First-principles data

compound, symmetry, system, functional, average volume per atom [Å^3/atom]
In2Ga2As3Sb, P3m1, pressurized to 0.5 GPa, GAM, 29